Within r2SCAN, LaGe (lanthanum monogermanide) (No. 62) is found to have a unit cell volume of 216.0 Å³ and a number of atoms in the cell of 8.

Within r2SCAN+D3(BJ)-ATM, Ca2ThS4 (No. 65) is found to have a unit cell volume (14 atoms) of 378.2 Å³.

ZrNbS4 (No. 10) was studied in r2SCAN+rVV10, where its unit cell volume equals 129.1 Å³ and its number of formula units Z equals 1.

Within HSE06, Ba2ZrO3(TeO3) (R3) is found to have a unit cell volume (hexagonal axes, 30 atoms) of 475.5 Å³.

La4O3 (No. 139) was studied in SevenNet-0 (machine-learned potential), where its unit cell volume equals 278.7 Å³ and its number of atoms in the cell equals 14.

Within r2SCAN, CrP4 (Immm) (remark: doubtful: it relaxed to a cell whose proportions differ from the given one's by over 8%) is found to have a unit cell volume of 195.5 Å³ and a number of atoms in the cell of 10.

Within LDA, CsKGe2As2 (P3m1) is found to have a unit cell volume of 164.0 Å³ and a number of formula units Z of 1.

Be2Cd3STe4 (No. 44) was studied in PBEsol, where its unit cell volume equals 532.8 Å³ and its number of atoms in the cell equals 20.

CeMg2Si2-type BaPd2As2 was studied in PBEsol, where its unit cell volume equals 105.7 Å³ and its number of atoms in the cell equals 5.

rhombohedral perovskite lanthanum chromite was studied in r2SCAN (remark: not the ground state), where its unit cell volume (hexagonal axes, Z = 6) equals 353.5 Å³.

Within r2SCAN, SiSn (No. 156) is found to have a unit cell volume of 217.3 Å³ and a number of atoms in the cell of 8.

Ti3Ga2 (No. 127) was studied in PET-OMAD-S (machine-learned potential), where its unit cell volume equals 159.6 Å³ and its number of formula units Z equals 2.